Computed values

With HSE06, we obtain for Zr2AlC MAX phase [No. 194] a unit cell volume of 137.8 Å³ and a number of atoms in the cell of 8.
Calculations on Ba3Sb2O [No. 55] with r2SCAN+rVV10 yield a unit cell volume (Z = 4) of 803.5 Å³.
Calculations on LaRuSiO5 [No. 15] with r²SCAN yield a cell volume (Z = 4) of 392.6 Å³.
With PBEsol, we obtain for Cd3SnS4 [No. 65] a cell volume V (Z = 2) of 330.2 Å³ and a volume per atom of 20.64 Å³.
Calculations on lanthanum lutetium oxide [No. 156] with MACE-MPA-0+D3(BJ) (machine-learned potential) yield a unit cell volume (Z = 1) of 71.62 Å³ and a volume per atom of 14.32 Å³.
Calculations on Al7P4Sb3 [No. 160] with PBEsol yield a unit-cell volume (hexagonal axes, Z = 3) of 1005 Å³.
Calculations on In4PAsSb2 [No. 25] with PBEsol yield a volume of the unit cell of 244.5 Å³ and a number of atoms in the cell of 8.
Calculations on WRu3Si2 [P4/mmm] with PET-OMat-S (machine-learned potential) yield a volume of the unit cell (Z = 1) of 80.19 Å³.
With vdW-DF2, we obtain for iron monoarsenide [No. 194] (remark: doubtful) a conventional cell volume (Z = 2) of 69.67 Å³.
With vdW-DF2, we obtain for Ga3BNAs3 [No. 38] a volume of the unit cell (16 atoms) of 310.1 Å³.
With r²SCAN, we obtain for ZnTi2Te4 [No. 12] a cell volume V (14 atoms) of 356.0 Å³ and a volume per atom of 25.43 Å³.
Calculations on BeZn4S3Te2 [No. 160] with SevenNet-l3i5 (machine-learned potential) yield a unit cell volume (hexagonal axes, 30 atoms) of 681.2 Å³.
Calculations on LaYAl2O6 [No. 155] with PBE yield a unit-cell volume (hexagonal axes) of 323.8 Å³ and a number of atoms in the cell of 30.
With r²SCAN, we obtain for strontium hafnium oxide [No. 62] a cell volume of 273.0 Å³, a number of atoms in the cell of 20 and a volume per atom of 13.65 Å³.
Calculations on CdTlCl [No. 129] with r²SCAN yield a cell volume of 178.1 Å³, a number of formula units Z of 2 and a volume per atom of 29.68 Å³.
With PBE+U, we obtain for BaTmCo4O7 [No. 9] a unit cell volume of 709.8 Å³, a number of formula units Z of 4 and a volume per atom of 13.65 Å³.
Calculations on terbium diboride [No. 191] with HSEsol yield a cell volume V of 35.97 Å³ and a number of formula units Z of 1.
Calculations on LaAgO2 [No. 166] with MACE-MPA-0 (machine-learned potential) yield a unit cell volume (hexagonal axes) of 240.5 Å³, a number of atoms in the cell of 12 and a volume per atom of 20.04 Å³.
With PBE, we obtain for Ga2PSb [P3m1] a volume of the unit cell of 101.0 Å³ and a number of atoms in the cell of 4.
With PBE, we obtain for Ti8Si5Ge3 [C2/m] a unit cell volume of 488.7 Å³ and a number of formula units Z of 2.
With PBEsol, we obtain for Zr2NbAg [No. 123] a unit cell volume of 78.17 Å³ and a number of atoms in the cell of 4.
Calculations on MgZn3Be4Te8 [No. 81] with HSE06 yield a unit cell volume of 415.5 Å³, a number of formula units Z of 1 and a volume per atom of 25.97 Å³.
Calculations on La5ZnPb3 [P63/mcm] with HISS yield a volume of the conventional unit cell of 583.8 Å³, a number of atoms in the cell of 18 and a volume per atom of 32.43 Å³.
With r2SCAN+rVV10, we obtain for Sn(SO4)Br2 [No. 2] a cell volume (Z = 2) of 335.5 Å³.